Calculations on orthorhombic sodium hydroxide (Cmc2₁) with PBEsol yield a volume of the conventional unit cell (12 atoms) of 113.6 Å³.
Calculations on orthorhombic AgCu₃ (Pmmn) with PET-OMAD-S (machine-learned potential) yield a volume of the conventional unit cell of 101.6 Å³, a number of formula units Z of 2 and a volume per atom of 12.69 Å³.
Calculations on hexagonal Ag₂In (P6₃/mmc) with r²SCAN yield a volume of the conventional unit cell (Z = 2) of 114.5 Å³ and a volume per atom of 19.09 Å³.
With r²SCAN, we obtain for hexagonal Li₂₀N₉Ni₆ (P6̄2m) a volume of the conventional unit cell of 383.2 Å³ and a number of formula units Z of 1.
With SevenNet-0 (machine-learned potential), we obtain for tetragonal copper(II) selenide (P4₂/mmc) a volume of the conventional unit cell of 86.83 Å³ and a number of formula units Z of 2.
With HSE06, we obtain for monoclinic CdPb₂SSe₂ (C2) a volume of the conventional unit cell of 315.1 Å³, a number of formula units Z of 2 and a volume per atom of 26.26 Å³.
Calculations on In2C4As2N2H16Se7 (C2/c) with r2SCAN+rVV10 yield a volume of the conventional unit cell (132 atoms) of 1991 Å³ and a volume per atom of 15.08 Å³.
Calculations on MgBeC (P63/mmc) with r²SCAN yield a volume of the conventional unit cell of 56.88 Å³ and a number of atoms in the cell of 6.